At the r2SCAN meta-GGA level, intermetallic Ba₂AuIn₃Al₄ (P-4m2, tetragonal) shows an E_above_hull of 89 meV per atom, a cohesive energy (E_coh) of 3.33 eV atom⁻¹, a N(EF) of 0.34 per eV per atom, a Sommerfeld parameter γ from the bare DOS at EF of 7.9 mJ/(mol K²), a density of 6.01 g/cm^3 and a SOC-corrected formation energy of -0.427 eV atom⁻¹.
According to r2SCAN meta-GGA, the thallium copper scandium sulfide TlCuScS₃ (P2₁/m, monoclinic) has an E_above_hull of 54 meV per atom, a cohesive energy (E_coh) of 4.25 eV atom⁻¹, a N(EF) of 0.44 per eV per atom, a Sommerfeld parameter γ from the bare DOS at EF of 6.18 mJ/(mol K²), a density of 5.00 g/cm^3 and a SOC-corrected formation energy of -1.080 eV atom⁻¹.
According to r2SCAN meta-GGA, intermetallic MnNiCuZn (F-43m, cubic) has an E_above_hull of 51 meV per atom, a cohesive energy (E_coh) of 3.46 eV atom⁻¹, a N(EF) of 0.49 per eV per atom, a Sommerfeld parameter γ from the bare DOS at EF of 4.60 mJ/(mol K²) and a density of 8.19 g/cm^3.
At the r2SCAN meta-GGA level, the silver nickel sulfide AgNiS₂ (R-3m, rhombohedral) shows an E_above_hull of 43 meV per atom, a cohesive energy (E_coh) of 3.65 eV atom⁻¹, a N(EF) of 0.51 per eV per atom, a Sommerfeld parameter γ from the bare DOS at EF of 4.84 mJ/(mol K²) and a density of 5.38 g/cm^3.